DFT results

Formula, Symmetry, Theory, Remark, Total magnetic moment per formula unit [μB]
Bi2CoSnO6, P21/c, r2SCAN+U, -, 0.00
Sr₆Cu₃N₅, "P4₂mc, no. 105", r2SCAN, -, 0.00
Ba₃RuO₅, "P4/ncc, no. 130", r2SCAN, -, 0.00
Zn₁₆Ti₇GeO₃₂, "C2/m, no. 12", r2SCANh, -, 0.00
ZrIrZn, "Pnma, no. 62", PBEsol, -, 0.00
MoGa₂, "Fddd, no. 70", r2SCAN+rVV10, -, 0.00
Ge3Te2Se, P3m1, r2SCANh, -, 0.00
Zr6AuIn, Pm-3, r2SCAN, -, 0.00
Co₃Ni, "Pm-3m, no. 221", N12, -, 5.35
La₂Bi, "I4/mmm, no. 139", PBE, -, 0.00
Fe4Co8InGa3, Pm-3m, r2SCAN, another spin order may be lower, 20.92
GdAlH₆, "R-3m, no. 166", HSE06, other calculations of this phase find no net moment, 7.00
CaBiFeO₄, "Pc, no. 7", r2SCAN+U, -, 0.00
Cd4Te3S, Pmm2, r2SCAN+rVV10, -, 0.00
Mg₂NiCo₂O₅, "I4/mmm, no. 139", r2SCAN+U, -, 0.00
BaNi₃Se₄, "P2₁/c, no. 14", r2SCAN, -, 0.00
MnCoNiMg, "F-43m, no. 216", LDA+SOC, -, 4.08
skutterudite CeFe₄P₁₂, -, rev-vdW-DF2, -, 0.00
MgNiO2, P4/mmm, HSE06, -, 0.00
Y5Rh2O12, C2/m, r2SCAN, -, 3.00
Ce₂CuSbS₅, "Ima2, no. 46", r2SCAN, -, 0.00
PdAuSn₂, "Pnnm, no. 58", r2SCAN, -, 0.00
Cu₂Te₂O₅Br₂, "P-4, no. 81", r2SCAN, -, 0.00
RbGeH₃, "R3m, no. 160", r2SCAN+rVV10, -, 0.00